| Formula | Symmetry | Method | Result |
|---|---|---|---|
| BaZr3O6 | P4/mmm | DFT (PBEsol) | conventional cell volume 138.9 Å³; number of formula units Z 1 |
| ordered ZnGa$_{0.5}$In$_{1.5}$O$_4$ | R-3m | r2SCAN meta-GGA | cell volume (hexagonal axes) 511.6 Å³; number of atoms in the cell 42 |
| AuCu$_4$Sn | F-43m | MS1 | volume of the conventional unit cell (Z = 4) 331.0 Å³ |
| Ni$_4$Nb$_2$O$_9$ | P-3c1 | r²SCAN+U | unit cell volume (Z = 2) 317.4 Å³ |
| AgIn$_{31}$S$_{32}$ | Cm | r2SCAN meta-GGA | unit cell volume 3118 Å³; number of atoms in the cell 128 |
| ordered TiSi$_{0.5}$Ge$_{0.5}$ | Pmmm | PET-OMAD-S (machine-learned potential) | unit cell volume (4 atoms) 59.27 Å³ |
| A15 Mo$_3$Al | Pm-3n | WC | cell volume (8 atoms) 120.4 Å³ |
| Hf$_4$ZrN$_5$ | I4/m | DFT (PBEsol) | cell volume V 229.6 Å³; number of formula units Z 2; volume per atom 11.48 Å³ |
| HfBi$_2$ | Pnnm | r2SCAN meta-GGA | unit cell volume (Z = 8) 645.4 Å³; volume per atom 26.89 Å³ |
| CuScF$_5$ | C2/c | r²SCAN+U | conventional cell volume (28 atoms) 359.0 Å³ |
| ordered SbOBr$_{0.5}$Cl$_{0.5}$ | P4mm | r²SCAN+rVV10 | unit-cell volume 112.4 Å³; number of atoms in the cell 6; volume per atom 18.73 Å³ |
| Sr5As2S2 | Cmcm | r2SCAN meta-GGA | cell volume (Z = 4) 1137 Å³ |
| SnZn$_3$Se$_3$Te | P3m1 | DFT (PBEsol) | unit cell volume 209.5 Å³; number of atoms in the cell 8 |
| K4CdP2 | R-3m | r²SCAN+rVV10 | unit cell volume (hexagonal axes, 21 atoms) 742.4 Å³; volume per atom 35.35 Å³ |
| CaZnAsF | P4/nmm | r2SCAN meta-GGA | volume of the conventional unit cell 138.5 Å³; number of atoms in the cell 8 |
| TlI3 | Pnma | r²SCAN+rVV10 | unit cell volume (Z = 4) 630.4 Å³ |